Q: What does r²SCAN with HSE06 band edges give for interstitial H in lanthanum orthovanadate in P2_1/c?
A: The zero phonon line (hole capture at charge 0) is 3.81 eV, the relaxation energy (hole capture at charge 0) is 1.13 eV, the mean phonon energy (hole capture at charge 0) is 76 meV, the lower bound on the Huang Rhys factor (hole capture at charge 0) is 14.9, the classical barrier to nonradiative capture (hole capture at charge 0) is 1.59 eV and the emission peak if radiative (hole capture at charge 0) is 2.68 eV.

Task: estimate the r²SCAN with HSE06 band edges result for O vacancy in K2Cd(SeO3)2 in R-3m.
Answer: zero phonon line (electron capture at charge +1) 3.23 eV, relaxation energy (electron capture at charge +1) 1.04 eV, mean phonon energy (electron capture at charge +1) 70 meV, emission peak if radiative (electron capture at charge +1) 2.18 eV and emission width at 300 K (electron capture at charge +1) 0.68 eV

Task: estimate the r²SCAN with HSE06 band edges result for Cl on O's site in NaZnPO4 in P21/c (site 4e at 0.31 0.64 0.09).
Answer: zero phonon line (hole capture at charge -1) 3.50 eV, relaxation energy (hole capture at charge -1) 1.78 eV, mean phonon energy (hole capture at charge -1) 48 meV, classical barrier to nonradiative capture (hole capture at charge -1) 0.42 eV, emission peak if radiative (hole capture at charge -1) 1.72 eV and emission width at 300 K (hole capture at charge -1) 0.80 eV

Task: estimate the r²SCAN with HSE06 band edges result for a substitutional F impurity at the O site in gallium(II) oxide in P4_12_12 (remark: further charges may be stable).
Answer: zero phonon line (hole capture at charge -1) 2.59 eV, relaxation energy (hole capture at charge -1) 0.95 eV, mean phonon energy (hole capture at charge -1) 39 meV, lower bound on the Huang Rhys factor (hole capture at charge -1) 24.5, classical barrier to nonradiative capture (hole capture at charge -1) 0.70 eV and emission peak if radiative (hole capture at charge -1) 1.63 eV

Q: What does r²SCAN with HSE06 band edges give for a F antisite on the P site in BaZnPF in P4/nmm (remark: further charges may be stable)?
A: The zero phonon line (electron capture at charge +1) is 0.68 eV, the relaxation energy (electron capture at charge +1) is 0.60 eV, the mean phonon energy (electron capture at charge +1) is 18 meV, the lower bound on the Huang Rhys factor (electron capture at charge +1) is 32.9 and the classical barrier to nonradiative capture (electron capture at charge +1) is 0.00 eV.

Task: estimate the r²SCAN with HSE06 band edges result for a substitutional Li impurity at the Sr site in brownmillerite Sr2In2O5 in Ima2 (remark: further charges may be stable).
Answer: zero phonon line (electron capture at charge 0) 1.96 eV, relaxation energy (electron capture at charge 0) 0.87 eV, mean phonon energy (electron capture at charge 0) 45 meV, lower bound on the Huang Rhys factor (electron capture at charge 0) 19.3, classical barrier to nonradiative capture (electron capture at charge 0) 0.34 eV and emission peak if radiative (electron capture at charge 0) 1.09 eV

Task: estimate the r²SCAN+rVV10 with HSE06 band edges result for a substitutional N impurity at the O site in In2MoO4(TeO3)2 in P2_1/c (4e site (0.08, 0.05, 0.33)).
Answer: zero phonon line (electron capture at charge 0) 2.42 eV, relaxation energy (electron capture at charge 0) 1.17 eV, mean phonon energy (electron capture at charge 0) 48 meV, lower bound on the Huang Rhys factor (electron capture at charge 0) 24.5, classical barrier to nonradiative capture (electron capture at charge 0) 0.34 eV and emission peak if radiative (electron capture at charge 0) 1.26 eV

Q: What does r²SCAN with HSE06 band edges give for Mg on Nd's site in Sr2NdTaO6 in P21/c?
A: The zero phonon line (electron capture at charge 0) is 4.14 eV, the relaxation energy (electron capture at charge 0) is 1.32 eV, the mean phonon energy (electron capture at charge 0) is 48 meV, the lower bound on the Huang Rhys factor (electron capture at charge 0) is 27.8, the classical barrier to nonradiative capture (electron capture at charge 0) is 1.50 eV and the emission peak if radiative (electron capture at charge 0) is 2.81 eV.

Task: estimate the r²SCAN with HSE06 band edges result for a substitutional Hf impurity at the Sc site in zircon-type scandium orthophosphate in I4_1/amd (remark: further charges may be stable).
Answer: zero phonon line (hole capture at charge 0) 5.68 eV, relaxation energy (hole capture at charge 0) 0.80 eV, mean phonon energy (hole capture at charge 0) 96 meV, lower bound on the Huang Rhys factor (hole capture at charge 0) 8.3, classical barrier to nonradiative capture (hole capture at charge 0) 7.45 eV and emission peak if radiative (hole capture at charge 0) 4.88 eV

Task: estimate the r²SCAN with HSE06 band edges result for N on S's site in Ag2SnGeS4 in Pmn21 (site 2a at 0 0.66 0.61).
Answer: zero phonon line (electron capture at charge 0) 1.84 eV, relaxation energy (electron capture at charge 0) 0.36 eV, mean phonon energy (electron capture at charge 0) 34 meV, lower bound on the Huang Rhys factor (electron capture at charge 0) 10.6, classical barrier to nonradiative capture (electron capture at charge 0) 1.53 eV and emission peak if radiative (electron capture at charge 0) 1.48 eV

Task: estimate the r²SCAN with HSE06 band edges result for a substitutional Pb impurity at the Bi site in Bi6SeO12 in R-3.
Answer: zero phonon line (electron capture at charge 0) 2.14 eV, relaxation energy (electron capture at charge 0) 0.83 eV, mean phonon energy (electron capture at charge 0) 48 meV, lower bound on the Huang Rhys factor (electron capture at charge 0) 17.3, classical barrier to nonradiative capture (electron capture at charge 0) 0.52 eV and emission peak if radiative (electron capture at charge 0) 1.31 eV

Task: estimate the r²SCAN with HSE06 band edges result for a substitutional Sc impurity at the Mg site in pyrope (Mg3Al2Si3O12).
Answer: zero phonon line (hole capture at charge 0) 5.94 eV, relaxation energy (hole capture at charge 0) 1.15 eV, mean phonon energy (hole capture at charge 0) 82 meV, lower bound on the Huang Rhys factor (hole capture at charge 0) 14.0 and emission peak if radiative (hole capture at charge 0) 4.78 eV

Task: estimate the r²SCAN with HSE06 band edges result for a substitutional As impurity at the Se site in tantalum palladium selenide Ta2Pd3Se8 in Pbam (4g site at (0.03, 0.84, 0)).
Answer: zero phonon line (electron capture at charge 0) 0.75 eV, relaxation energy (electron capture at charge 0) 0.09 eV, emission peak if radiative (electron capture at charge 0) 0.65 eV and emission width at 300 K (electron capture at charge 0) 0.16 eV

Task: estimate the r²SCAN+rVV10 with HSE06 band edges result for a N-site vacancy in C4H6AgN3 in I-42d (on the 8d position, fractional coordinates 0.02, 0.25, 0.12).
Answer: zero phonon line (hole capture at charge -1) 2.82 eV, relaxation energy (hole capture at charge -1) 0.43 eV, mean phonon energy (hole capture at charge -1) 109 meV, emission peak if radiative (hole capture at charge -1) 2.39 eV and emission width at 300 K (hole capture at charge -1) 0.52 eV

Task: estimate the r²SCAN+rVV10 with HSE06 band edges result for a W antisite on the S site in 2H-tungsten disulphide.
Answer: zero phonon line (electron capture at charge +1) 0.85 eV, relaxation energy (electron capture at charge +1) 0.06 eV, emission peak if radiative (electron capture at charge +1) 0.79 eV and emission width at 300 K (electron capture at charge +1) 0.13 eV

Task: estimate the HSE06 result for S on F's site in orthorhombic YF3 in Pnma (site 4c at 0.48 0.25 0.91) (remark: further charges may be stable).
Answer: zero phonon line (hole capture at charge -1) 5.23 eV, relaxation energy (hole capture at charge -1) 1.38 eV, mean phonon energy (hole capture at charge -1) 47 meV, lower bound on the Huang Rhys factor (hole capture at charge -1) 29.0, classical barrier to nonradiative capture (hole capture at charge -1) 2.71 eV and emission peak if radiative (hole capture at charge -1) 3.86 eV